DFT results

crystal & symmetry & theory & remark & total spin moment [μB/formula unit] \\
\hline
MnZn$_{2}$Ge$_{2}$ & Imm2 & RPBE & another spin order may be lower & 3.61 \\
Ca2Y2Hf4N7 & P-3m1 & DFT-r2SCAN & the magnetic order is undecided & 0.29 \\
USrCl$_{6}$ & R-3 & r2SCAN+U & - & 2.0 \\
BiMnS$_{2}$ & C2/m & DFT-PBEsol & another spin order may be lower & 2.08 \\
CsUF6 & R-3 & DFT (LDA) & - & 1.00 \\
VAlScFeN$_{4}$ & Pc & DFT-r2SCAN & - & 0.00 \\
Pd$_{2}$EuGe$_{2}$ & P4/nmm & DFT-PBE & another spin order may be lower & 6.89 \\
Cu$_{2}$SrBa$_{3}$Si$_{4}$O$_{14}$ & Cm & r2SCAN0 & another spin order may be lower & 2.00 \\
Mn$_{2}$MgC & P6$_{3}$/mmc & DFT-r2SCAN & - & 0.00 \\
rock-salt muriate of potash & - & r2SCAN+rVV10 & - & 0.00 \\
PdNi$_{14}$Fe & Amm2 & DFT-r2SCAN & - & 13.67 \\
TaRuSn$_{2}$O$_{6}$ & Pmm2 & AM05 & another spin order may be lower & 0.74 \\